Sr2MgPd4Al3 (P-4m2)
functional: r²SCAN
states at the Fermi level: 0.44 per eV per atom

Zr2Be17 (R-3m)
functional: r²SCAN
states at the Fermi level: 0.16 per eV per atom

NbPd2Cu2 (C2/m)
functional: r²SCAN
states at the Fermi level: 0.33 per eV per atom

Mg16RhAl12 (R3m)
functional: r²SCAN
states at the Fermi level: 0.35 per eV per atom

Ca5Rh2Au2 (Cmce)
functional: r²SCAN
states at the Fermi level: 0.42 per eV per atom

Ni5CoSe8 (F-43m)
functional: r²SCAN
states at the Fermi level: 0.41 per eV per atom

SrLaPd10 (Pmmm)
functional: r²SCAN
states at the Fermi level: 0.92 per eV per atom

La2HgGe2 (P4/mbm)
functional: r²SCAN
states at the Fermi level: 0.51 per eV per atom

hcp Hf (P63/mmc)
functional: r²SCAN
states at the Fermi level: 0.62 per eV per atom

La2Pd3Zn2 (Cmcm)
functional: r²SCAN
states at the Fermi level: 0.54 per eV per atom

Ca2IrSn8 (P4/mmm)
functional: r²SCAN
states at the Fermi level: 0.25 per eV per atom

Y5Sc3Se8 (R-3m)
functional: r²SCAN
states at the Fermi level: 0.53 per eV per atom

Dy3S4 (I-43d)
functional: r²SCAN
states at the Fermi level: 0.60 per eV per atom

Ca2ZnSn (P21/m)
functional: r²SCAN
states at the Fermi level: 0.057 per eV per atom

LaMn5Ge3 (Cmcm)
functional: r²SCAN
states at the Fermi level: 0.56 per eV per atom

CaLaZnAl (F-43m)
functional: r²SCAN
states at the Fermi level: 0.41 per eV per atom

LaMnZn11 (C2/m)
functional: r²SCAN
states at the Fermi level: 0.24 per eV per atom

Mn2Ir5SnB2 (P4/mbm)
functional: r²SCAN
states at the Fermi level: 0.17 per eV per atom

La6Co3Ga (P21/m)
functional: r²SCAN
states at the Fermi level: 0.79 per eV per atom

YCuAs2 (P4/nmm)
functional: r²SCAN
states at the Fermi level: 0.21 per eV per atom

Ni12CuGa3 (P4/mmm)
functional: r²SCAN
states at the Fermi level: 0.64 per eV per atom

SrIr3Zn2 (P6/mmm)
functional: r²SCAN
states at the Fermi level: 0.87 per eV per atom

Ba3Ir4Zn2 (C2/m)
functional: r²SCAN
states at the Fermi level: 0.60 per eV per atom

η-Ta2N3
functional: r²SCAN
states at the Fermi level: 0.26 per eV per atom